## Y₆AgAl₅ (space group #65)
r²SCAN results
Im ε_inter at ħω = 3 eV: 15
Im ε_inter at ħω = 5 eV: 4.4

## KCuCoSe3 (space group P21/m)
r²SCAN results
Im ε_inter at ħω = 0.5 eV: 15
Im ε_inter at ħω = 0.75 eV: 9.9
Im ε_inter at ħω = 1 eV: 4.0
Im ε_inter at ħω = 1.25 eV: 5.7
Im ε_inter at ħω = 1.5 eV: 5.8
Im ε_inter at ħω = 2 eV: 12

## Y₂ZrIr₂ (space group #71)
r²SCAN results
Im ε_inter at ħω = 0.5 eV: 68
Im ε_inter at ħω = 0.75 eV: 51
Im ε_inter at ħω = 1 eV: 36
Im ε_inter at ħω = 1.25 eV: 29
Im ε_inter at ħω = 1.5 eV: 22
Im ε_inter at ħω = 2 eV: 20

## ScRuGa₅ (space group #123)
r²SCAN results
Im ε_inter at ħω = 0.5 eV: 71
Im ε_inter at ħω = 0.75 eV: 34
Im ε_inter at ħω = 1 eV: 21
Im ε_inter at ħω = 1.25 eV: 21
Im ε_inter at ħω = 1.5 eV: 25
Im ε_inter at ħω = 2 eV: 16

## NbVPd₂ (space group #123)
r²SCAN results
Im ε_inter at ħω = 0.5 eV: 105
Im ε_inter at ħω = 0.75 eV: 62
Im ε_inter at ħω = 1 eV: 54
Im ε_inter at ħω = 1.25 eV: 41
Im ε_inter at ħω = 1.5 eV: 34
Im ε_inter at ħω = 2 eV: 24

## HfNiGa (space group P-62c)
r²SCAN results
Im ε_inter at ħω = 0.5 eV: 23
Im ε_inter at ħω = 0.75 eV: 21
Im ε_inter at ħω = 1 eV: 28
Im ε_inter at ħω = 1.25 eV: 23
Im ε_inter at ħω = 1.5 eV: 30
Im ε_inter at ħω = 2 eV: 26

## Sc₂V₄Si₃C₃ (space group #15)
r²SCAN results
Im ε_inter at ħω = 3 eV: 14
Im ε_inter at ħω = 5 eV: 14

## Pd2NiSi (space group Cmcm)
r²SCAN results
Im ε_inter at ħω = 3 eV: 10
Im ε_inter at ħω = 5 eV: 6.6

## Cu₅Te₂S₂ (space group #12)
r²SCAN results
Im ε_inter at ħω = 0.5 eV: 20
Im ε_inter at ħω = 0.75 eV: 17
Im ε_inter at ħω = 1 eV: 11
Im ε_inter at ħω = 1.25 eV: 7.1
Im ε_inter at ħω = 1.5 eV: 11
Im ε_inter at ħω = 2 eV: 12

## NbRuAu (space group #63)
r²SCAN results
Im ε_inter at ħω = 3 eV: 27
Im ε_inter at ħω = 5 eV: 13

## ZrCuSi (space group P4/nmm)
r²SCAN results
Im ε_inter at ħω = 3 eV: 13
Im ε_inter at ħω = 5 eV: 11

## Ta5Mn4Rh (space group P4/mmm)
r²SCAN results
Im ε_inter at ħω = 3 eV: 27
Im ε_inter at ħω = 5 eV: 15

## IrPd₅Zn₆ (space group #65)
r²SCAN results
Im ε_inter at ħω = 3 eV: 10
Im ε_inter at ħω = 5 eV: 6.8

## Y₂MnIr₃ (space group #166)
r²SCAN results
Im ε_inter at ħω = 3 eV: 15
Im ε_inter at ħω = 5 eV: 8.0

## BaPdAs (space group P63/mmc)
r2SCAN+rVV10 results
Im ε_inter at ħω = 0.5 eV: 1.1
Im ε_inter at ħω = 0.75 eV: 12
Im ε_inter at ħω = 1 eV: 20
Im ε_inter at ħω = 1.25 eV: 8.1
Im ε_inter at ħω = 1.5 eV: 4.6
Im ε_inter at ħω = 2 eV: 9.2

## Ag₄SbTe₄ (space group #12)
r2SCAN+rVV10 results
Im ε_inter at ħω = 3 eV: 15
Im ε_inter at ħω = 5 eV: 5.9

## Mg2TiRh4Ga (space group P4/mmm)
r²SCAN results
Im ε_inter at ħω = 0.5 eV: 38
Im ε_inter at ħω = 0.75 eV: 33
Im ε_inter at ħω = 1 eV: 29
Im ε_inter at ħω = 1.25 eV: 27
Im ε_inter at ħω = 1.5 eV: 22
Im ε_inter at ħω = 2 eV: 20

## EuTl₂ (space group #194)
r²SCAN results
Im ε_inter at ħω = 3 eV: 12
Im ε_inter at ħω = 5 eV: 4.1

## CaSc₂Pd₉ (space group #123)
r²SCAN results
Im ε_inter at ħω = 3 eV: 12
Im ε_inter at ħω = 5 eV: 7.2

## CaPd₂In₂ (space group #129)
r²SCAN results
Im ε_inter at ħω = 0.5 eV: 94
Im ε_inter at ħω = 0.75 eV: 67
Im ε_inter at ħω = 1 eV: 34
Im ε_inter at ħω = 1.25 eV: 18
Im ε_inter at ħω = 1.5 eV: 14
Im ε_inter at ħω = 2 eV: 9.6

## LuTaB4 (space group Immm)
r²SCAN results
Im ε_inter at ħω = 3 eV: 13
Im ε_inter at ħω = 5 eV: 9.1

## Sc₂Ru₃Sn₅ (space group #217)
r²SCAN results
Im ε_inter at ħω = 0.5 eV: 23
Im ε_inter at ħω = 0.75 eV: 15
Im ε_inter at ħω = 1 eV: 13
Im ε_inter at ħω = 1.25 eV: 11
Im ε_inter at ħω = 1.5 eV: 14
Im ε_inter at ħω = 2 eV: 17

## Pt₅AgSi (space group #123)
r²SCAN results
Im ε_inter at ħω = 0.5 eV: 90
Im ε_inter at ħω = 0.75 eV: 47
Im ε_inter at ħω = 1 eV: 33
Im ε_inter at ħω = 1.25 eV: 24
Im ε_inter at ħω = 1.5 eV: 23
Im ε_inter at ħω = 2 eV: 22

## BaAgIn₂Ge (space group #44)
r²SCAN results
Im ε_inter at ħω = 3 eV: 15
Im ε_inter at ħω = 5 eV: 5.7

## HfNb2Al2 (space group P4/mbm)
r²SCAN results
Im ε_inter at ħω = 0.5 eV: 23
Im ε_inter at ħω = 0.75 eV: 22
Im ε_inter at ħω = 1 eV: 22
Im ε_inter at ħω = 1.25 eV: 19
Im ε_inter at ħω = 1.5 eV: 17
Im ε_inter at ħω = 2 eV: 16

## YCu₃Ga₂ (space group #194)
r²SCAN results
Im ε_inter at ħω = 3 eV: 8.6
Im ε_inter at ħω = 5 eV: 7.9

## ordered MoAs₁.₅P₀.₅ (space group #8)
r²SCAN results
Im ε_inter at ħω = 0.5 eV: 18
Im ε_inter at ħω = 0.75 eV: 25
Im ε_inter at ħω = 1 eV: 19
Im ε_inter at ħω = 1.25 eV: 13
Im ε_inter at ħω = 1.5 eV: 11
Im ε_inter at ħω = 2 eV: 16

## FePd₂ (space group #71)
r²SCAN results
Im ε_inter at ħω = 0.5 eV: 26
Im ε_inter at ħω = 0.75 eV: 20
Im ε_inter at ħω = 1 eV: 23
Im ε_inter at ħω = 1.25 eV: 31
Im ε_inter at ħω = 1.5 eV: 28
Im ε_inter at ħω = 2 eV: 31

## PdBi₄ (space group #125)
r2SCAN+rVV10 results
Im ε_inter at ħω = 0.5 eV: 87
Im ε_inter at ħω = 0.75 eV: 60
Im ε_inter at ħω = 1 eV: 50
Im ε_inter at ħω = 1.25 eV: 40
Im ε_inter at ħω = 1.5 eV: 30
Im ε_inter at ħω = 2 eV: 32

## Ta₂ReBe₂ (space group #127)
r²SCAN results
Im ε_inter at ħω = 3 eV: 21
Im ε_inter at ħω = 5 eV: 11

## Ni₂RhSe₄ (space group #2)
r²SCAN results
Im ε_inter at ħω = 0.5 eV: 39
Im ε_inter at ħω = 0.75 eV: 39
Im ε_inter at ħω = 1 eV: 30
Im ε_inter at ħω = 1.25 eV: 25
Im ε_inter at ħω = 1.5 eV: 22
Im ε_inter at ħω = 2 eV: 19

## HgGaBr (space group #156)
r2SCAN+rVV10 results
Im ε_inter at ħω = 3 eV: 17
Im ε_inter at ħω = 5 eV: 6.1